DFT results

trigonal TlAgSe2 in P-31m | B3LYP | total magnetization per formula unit: 0.00 μ_B
hexagonal CaCdSn in P63mc | GGA-PBE | total magnetization per formula unit: 0.00 μ_B
hexagonal NaPb3 in P63/mmc | DFT-LDA | total magnetization per formula unit: 0.00 μ_B
trigonal K4InTi4SbTe8 in P3m1 | GGA-PBEsol (remark: the magnetic order is undecided) | total magnetization per formula unit: 4.04 μ_B
KCrO2 in R-3m | r2SCAN+rVV10 | total magnetization per formula unit: 0.00 μ_B
ferroelectric LiTaO3 in R3c | r²SCAN | total magnetization per formula unit: 0.00 μ_B
cubic AlAsS in P213 | r2SCAN+rVV10 | total magnetization per formula unit: 0.00 μ_B
LaCr2Si2C in P4/mmm | r²SCAN | total magnetization per formula unit: 0.00 μ_B